crystal; space group; case; functional; calculated energy gap [eV]; observed
BiRuO₄; No. 63; -; PBEsol+DMFT; 0.00; -
Zn₂IrTi; No. 216; -; SCAN+rVV10; 0.00; -
Fe₅ZrB₂; No. 71; ferromagnetic order; HISS; 0.00; -
Mn2SiO4; Pnma; -; HSE06 hybrid DFT; 3.79; -
Al2Te5; Cmc21; +2% biaxial strain in the (001) plane, other dimensions held; optB88-vdW; 1.08; -
In3GaN2As2; Cm; -; HSE12s; 0.00; -
X1-La₂SiO₅; -; -; HSE06 hybrid DFT; 6.23; optical gap = 4.94 eV (undoped, indirect-allowed Tauc plot, diffuse reflectance)
Na3Cu2SbO6; C2/m; -; r2SCAN+U; 2.25; -
HfAg₃NaTe₄; No. 215; -; HSE06 hybrid DFT; 2.45; -
Pu₂UNa₂Se₆; No. 12; -; HSE06 hybrid DFT; 1.81; -
MgCu₃Si₄O₁₂; No. 26; -; r2SCAN+U; 2.72; -
SnMg₄GeO₈; No. 156; -; r2SCAN+D3(BJ)-ATM; 3.43; -
PuCs₃Br₇; No. 8; -; r2SCAN+rVV10; 0.82; -
C₈H₄N₈; No. 4; -; HSE06 hybrid DFT; 3.91; -
NiZn₇Pt; No. 42; -; HSEsol; 0.00; -
CdS₂O₇; No. 14; -; HSE06 with spin-orbit coupling; 6.32; -